- YCuS2 (Pnma), Y-on-Cu antisite defect, in the growth limit that most favours this defect: r2SCAN with HSE06 band edges formation energy with Fermi level at valence band top (charge +2) 0.37 eV, formation energy with Fermi level at valence band top (charge 0) 4.73 eV, formation energy with Fermi level at valence band top (charge -1) 7.26 eV, formation energy with Fermi level at valence band top (charge -2) 10.21 eV
- Sc4SbAsTe2 (P2/m): DFT (r2SCAN) mean Bader basin volume (Sc) 12.1 Å³, mean Bader basin volume (Sb) 37.2 Å³, mean Bader basin volume (As) 32.4 Å³, mean Bader basin volume (Te) 38.1 Å³
- CsCuCo2Cl6 (C2/c): r2SCAN+U+rVV10 nearest neighbours (Co–Cl) 2.27 Å, nearest neighbours (Cu–Cl) 2.31 Å, nearest neighbours (Cs–Cl) 3.47 Å
- FeTaO4 (Pnc2): r2SCAN+U volume 10.9 Å³ per atom
- Sn2O(SO4) (P-421c), substitutional N on the O site, atomic position 8e: 0.17, 0.19, 0.65: hybrid DFT (HSE06) transition level above valence band (+1/-1) 1.16 eV, transition level below conduction band (+1/-1) 3.43 eV
- monoclinic ZrO2, complex of substitutional Sc on the Zr site and substitutional Si on the Zr site: hybrid DFT (HSE06) (remark: the host may rearrange around Sc_Zr–Si_Zr(+2); shallow levels aren't counted) highest stable charge 2 e
- Mg3Ag2Zn2Ga4 (P-3m1): DFT (r2SCAN) permittivity at 633 nm (ε1) -9.7, permittivity at 633 nm (ε2) 27
- (H3O)NO3 (R3c): hybrid DFT (HSE06) computed band gap 5.79 eV
- Cs(C2HO4)(C2H2O4)·2H2O (P-1), (100) face, terminated by CsH (out of CsH2), with O beneath, from the bulk band edges: r2SCAN+rVV10 surface electron affinity 2.91 eV
- Cr2GaC (P63/mmc): r2SCAN+rVV10 formation energy -0.12 eV per atom
- Hf2FeCo6 (C2/m), +2% biaxial strain in the (010) plane: DFT (PBEsol) longest distance from Fe to its first shell of neighbours 2.467 Å, strain normal to the (010) plane -1.833 %
- TiRh2Cu (P4/mmm): DFT (r2SCAN) (remark: metallic, and in good metals electrons carry most of the heat) electronic thermal conductivity by Wiedemann Franz at 300 K 22 W/(m K), bulk over shear modulus 2.48, longitudinal sound speed 5.88 km/s, transverse sound speed 3.01 km/s, mean sound speed 3.37 km/s, Debye temperature 422 K, minimum lattice thermal conductivity 1.2 W/(m K)
- Cd2ZnSe2S (Cmc21): DFT (r2SCAN) bulk modulus 59 GPa
- AgZn2 (P-3m1): DFT (PBEsol) elastic Debye temperature 240.8 K
- NaCd2AlS4 (I-42m): PET-OMat-S+D3(BJ) (machine-learned potential) lowest optical phonon at the zone centre (negative if imaginary) 57.73 cm⁻¹
- La2GeI2 (R-3m), evaluated at temperature T = 300 K: r2SCAN+rVV10 cubic forces at classical thermal displacements percent of harmonic 21, four phonon percent of heat carrying phonons scattering 11, tunnelling percent of conductivity 2